First-principles data

1. Sr₂SeH₂ (space group I4/mmm): AM05 lowest q = 0 optical phonon frequency ν_opt (minus sign if imaginary) 96.67 cm⁻¹, mean high-frequency relative permittivity 5.186, zero-frequency electronic refractive index (directional average) 2.277, linear birefringence (e-ray index minus o-ray index) 0.013
2. YGaAl2 (space group Cmcm): DFT (r2SCAN) Y 4d orbital occupancy per atom 2.3, barycentre of the filled part of the Y 4d band referenced to the Fermi energy -1.94 eV, Ga 4s orbital occupancy per atom 1.1, barycentre of the filled part of the Ga 4s band referenced to the Fermi energy -6.18 eV, Ga 4p orbital occupancy per atom 2.2, barycentre of the filled part of the Ga 4p band referenced to the Fermi energy -2.82 eV
3. LaIrIn₄ (space group Cmcm): DFT (r2SCAN) 400–700 nm absorption cross section per volume of a sphere in water in the small-particle limit 16 μm²/μm³, 700–1350 nm absorption cross section per volume of a sphere in water in the small-particle limit 4.7 μm²/μm³
4. LaRh3Bi2 (space group P21/m): DFT (r2SCAN) plasma frequency 3.56 eV, Fermi-surface rms average of v_F 4.28 ×10⁵ m/s, ρλ 17.6 ×10⁻¹⁶ Ω m², ω_p,min 2.34 eV, largest principal plasma frequency 4.15 eV, resistivity scaling figure of merit ρλ for the best axis 12.9 ×10⁻¹⁶ Ω m²
5. La₂RhGe (space group Amm2): DFT-PBEsol unit-cell parameter a 4.226 angstrom, b-axis lattice constant 4.345 angstrom, cell parameter along the c axis 10.60 angstrom, D_calc 7.736 g/cc, average distance from each atom to its closest neighbor 2.804 angstrom
6. Zr₆Pd₂Ag(110) slab (space group I4/mmm): DFT (r2SCAN) specific surface energy 1.8 J m⁻²
7. BaAu₂SnSe₃S (space group P1): r2SCAN+rVV10 vibrational Helmholtz free energy at 50 K 22 meV atom⁻¹, vibrational Helmholtz free energy at 100 K 14 meV atom⁻¹, vibrational Helmholtz free energy at 200 K -16 meV atom⁻¹, vibrational Helmholtz free energy at 298 K -56 meV atom⁻¹, vibrational Helmholtz free energy at 600 K -225 meV atom⁻¹, vibrational Helmholtz free energy at 1000 K -507 meV atom⁻¹
8. In₃Tl₃AlAs₇ (space group R3m): hybrid DFT (HSE06) calculated E_g 0.0 eV
9. URuB₄ (space group Cmmm), +1% uniaxial deformation along [001]: MACE-MPA-0 (machine-learned potential) strain energy E_s 1.069 meV atom⁻¹, uniaxial tensile stress (negative in compression) 3.523 GPa
10. MgZnSe₂ (space group Pmn2₁): HLE17 effective mass of electrons 0.21 m_e
11. LiSb3O4Cl2 (space group Amm2), +3% biaxial strain in the (100) plane: PBE0 lowest q = 0 optical phonon frequency ν_opt (minus sign if imaginary) 45.55 cm⁻¹
12. PtCu₅ (space group C2/m): DFT (r2SCAN) imaginary part of the dielectric constant due to interband transitions at 0.5 eV 52, imaginary part of the dielectric constant due to interband transitions at 0.75 eV 30, imaginary part of the dielectric constant due to interband transitions at 1 eV 32, imaginary part of the dielectric constant due to interband transitions at 1.25 eV 23, imaginary part of the dielectric constant due to interband transitions at 1.5 eV 20, imaginary part of the dielectric constant due to interband transitions at 2 eV 15